First-principles data

BaPbO3 [Imma]
functional: r2SCAN
compression modulus: 117 GPa

Ca2 Pd2 Sb1 [No. 15], (021) surface plane
functional: r2SCAN
workfunction: 3.4 eV

Au2 In2 S1 Se3 [No. 5]
functional: r2SCAN with spin–orbit coupling
valence-band spin-splitting energy: 150 meV
conduction-band spin splitting Δ$_c$: 25 meV
spin-splitting coefficient α for conduction electrons: 0.34 eV Å

anti-CdCl2-type Cs2O [R-3m], N on O's site
functional: r2SCAN+rVV10 with HSE06 band edges
(2+/0) level relative to the valence band maximum: 1.25 eV
(2+/0) level's depth below the conduction band minimum: 1.02 eV

Cl1 O3 Re1 [No. 14]
functional: r2SCAN+rVV10
magnitude of C$_Q$(Cl): 34.0 MHz
Cl NQR frequency ν$_{NQR}$ (highest line): 17.0 MHz

C2 Hf1 Nb2 [No. 166]
functional: r2SCAN
elastic shear modulus: 141 GPa
elastic modulus: 353 GPa

Al2 Cu1 La2 Nd1 O9 [No. 15]
functional: HSE06
remark: 4f levels left out
calculated bandgap energy: 2.2 eV

strontium nitrate [No. 205]
functional: r2SCAN+D4
static relative permittivity: 6
measured: static permittivity = 5.33 (cubic, at 167 kHz)

Fe1 Hf1 Rh1 Zr1 [No. 216]
functional: r2SCAN
volume magnetization μ$_{0M}$: 0.18 T
degree of spin polarisation at the Fermi energy: 68 %

F6 Mn1 Pt1 [No. 148]
functional: r2SCAN+U shifted to the HSE06 gap
long-wavelength refractive index: 1.80
ε$_∞$: 3.23
refractive index at a wavelength of 589 nm: 1.88
double refraction at long wavelengths: 0.053
refractive-index anisotropy at 589 nm: 0.070
Abbe's number: 10

Au1 Cu1 Si2 Y1 [No. 119]
functional: PBEsol
lowest optical phonon frequency at Γ (imaginary shown as negative): 94.24 cm^-1
phonon-limited basal-plane resistivity at 300 K: 11.83 uOhm cm
c-axis electron-phonon resistivity at 300 K: 13.54 uOhm cm
electron-phonon coupling parameter: 0.210
electronic mean free path ℓ at 300 K: 16.51 nm

L12-ordered CoPt$_3$, [110], [001] shear strain component = +3.6%
functional: HSE12s
calculated bandgap energy: 0.0 eV

AlB2-type vanadium diboride [No. 191], (11$\bar{2}$2) surface plane
functional: r2SCAN
surface energy σ: 2.4 J m⁻²

MnAl3Sb3Se [R3m]
functional: HSE06
calculated minimum direct band gap: 1.67 eV
ΔE vs. competing phases: 27 meV/atom

tetragonal Si$_3$Ge(210) [diamond structure (310)]/trigonal SrGeTeO$_6$(11$\bar{2}$0) junction
functional: r2SCAN+rVV10 with HSE06 band edges
band offset VBM(Si$_3$Ge) − VBM(SrGeTeO$_6$): 3.92 eV
band offset CBM(Si$_3$Ge) − CBM(SrGeTeO$_6$): -0.51 eV

Cs2PaF7 [C2/c]
functional: r2SCAN
mean Cs on-site force constant: 37 N/m
mean Pa on-site force constant: 491 N/m
mean F on-site force constant: 92 N/m